DFT results

Calculations on Ru-99 Mossbauer data on orthorhombic V6MnRu5 (Immm, no. 71) with r2SCAN meta-GGA yield a mean IS (vs. metallic Ru) of 0.09 mm/s.